First-principles data

formula & space group & case & functional & average magnitude of the local Gd spin moment (atomic spheres, Dy 4f moments excluded) [Bohr magnetons] & average magnitude of the local V spin moment (atomic spheres, Dy 4f moments excluded) [Bohr magnetons] \\
\hline
GdxDy1−xVO3 (x = 0.75) & Pnma, no. 62 & chemically disordered alloy & r²SCAN+U & 6.84 & 1.50 \\